| Formula | Space group | Method | Result |
|---|---|---|---|
| Mn$_2$O$_8$TaZr | Cmmm | HSE | magnitude of the largest Mn magnetic moment within atomic spheres 3.09 μ_B |
| C$_6$H$_{10}$Cl$_2$N$_2$O | P$\bar{1}$ | r2SCAN+rVV10 | C$_{45}$ -3.3 GPa; C$_{46}$ -1.8 GPa; C$_{56}$ 1.7 GPa |
| molybdenum(VI) oxide | Pc | r2SCAN+rVV10 and r2SCAN | position of the strongest infrared absorption band 684 cm-1; infrared intensity I$_{IR}$ of the strongest IR-active phonon 2295 km/mol; total infrared absorption intensity 7654 km/mol; maximum polar LO phonon wavenumber 1019 cm-1 |
| SnNbF6 | C2/m | r²SCAN | calculated lowest direct bandgap 0.77 eV; calculated electronic band gap E$_g$ with SOC included 0.59 eV |